{"formula": "cubic In3AlP4", "sg": "P-43m", "xc": "r2SCAN with spin–orbit coupling", "undoped Seebeck coefficient (900 K) [μV/K]": -440}
{"formula": "Ba2GaNbO6", "sg": "Fm-3m", "case": "-1.5% biaxial strain in the (111) plane", "xc": "DFT (PBEsol)", "static dielectric constant": 28.2}
{"formula": "hexagonal perovskite rubidium magnesium hydride", "xc": "hybrid DFT (HSE06)", "computed band gap [eV]": 3.64}
{"formula": "orthorhombic YFeAl4", "sg": "Pmma", "xc": "DFT (r2SCAN)", "elastic constant (C44) [GPa]": 87.7, "elastic constant (C55) [GPa]": 66.3, "elastic constant (C66) [GPa]": 94.3}
{"formula": "orthorhombic FePtCu(110) surface", "sg": "Imm2", "case": "thickness t = 8.6 Å", "xc": "MACE-MPA-0 (machine-learned potential)", "surface energy [J/m²]": 1.47}
{"formula": "rhombohedral Sr3YIrO6", "sg": "R-3c", "xc": "r2SCAN shifted to the HSE06 gap", "onset of direct absorption at 1 per μm [eV]": 3.91, "computed onset above band gap [eV]": 0.02, "onset of direct absorption at 10 per μm [eV]": 4.14, "direct absorption at 589 nm [per μm]": 0.00, "efficiency of an ideal solar cell 0.5 μm thick by direct absorption [%]": 0.1}
{"formula": "monoclinic LiRaVF6", "sg": "C2", "xc": "r2SCAN+U", "energy above hull [meV/atom]": 33, "density [g/cm³]": 4.75, "formation energy with spin-orbit coupling [eV/atom]": -3.517}
{"formula": "hexagonal MgNiAl9", "sg": "P63/mmc", "xc": "DFT (r2SCAN)", "interband ε2 (3 eV)": 17, "interband ε2 (5 eV)": 3.2}
{"formula": "monoclinic YCuAl11", "sg": "C2/m", "xc": "DFT (r2SCAN)", "states at the Fermi level per eV per atom of its element (Y 4d)": 0.78, "states at the Fermi level per eV per atom of its element (Cu 3d)": 0.13, "states at the Fermi level per eV per atom of its element (Al 3p)": 0.27}
{"formula": "wurtzite AlN", "sg": "P63mc", "case": "Be on Al's site next to C on N's site", "xc": "DFT (r2SCAN)", "remark": "Be_Al–C_N(+4) may not be converged", "metastable transition level above valence band (+4/+3) [eV]": 0.30}
{"formula": "triclinic CsNaFe9(PO4)6F2", "sg": "P-1", "xc": "hybrid DFT (HSE06)", "computed least direct gap [eV]": 3.46}
{"formula": "V2MoO8", "sg": "Cmm2", "case": "+1% uniaxial strain along [001]", "xc": "DFT (PBEsol)", "remark": "without LO-TO splitting", "highest zone-center phonon frequency [cm⁻¹]": 978}
{"formula": "Fe2Mn3Pt", "sg": "P-3m1", "case": "-1.2% biaxial strain in the (0001) plane", "xc": "DFT (PBEsol)", "density of states within about 0.2 eV of the Fermi level [states/eV per atom]": 0.824, "spin polarisation near the Fermi level [%]": 71.34, "largest spin moment on one atom [μB]": 2.561, "mean in-plane stress, positive in tension [GPa]": -6.023}
{"formula": "orthorhombic Bi2CoRuO8", "sg": "Cmmm", "xc": "r2SCAN+U", "net magnetic moment [μB per atom]": 0.00}
{"formula": "rhombohedral Sc2ZrC2", "sg": "R-3m", "xc": "DFT (r2SCAN)", "interband ε2 (3 eV)": 9.2, "interband ε2 (5 eV)": 7.0}
{"formula": "Ta3Ge", "sg": "P42/n", "case": "at 600 K", "xc": "DFT (r2SCAN)", "remark": "metallic, and in good metals electrons carry most of the heat; the lattice part leaves out scattering by electrons, so may be too high", "lattice thermal conductivity [W/(m K)]": 3.6, "isotopically pure lattice thermal conductivity [W/(m K)]": 3.6, "lattice thermal conductivity in 100 nm grains [W/(m K)]": 2.5, "lattice thermal diffusivity [mm²/s]": 1.5, "isochoric heat capacity [MJ/(m³ K)]": 2.37, "heat capacity weighted anharmonic linewidth percent of frequency": 1.1}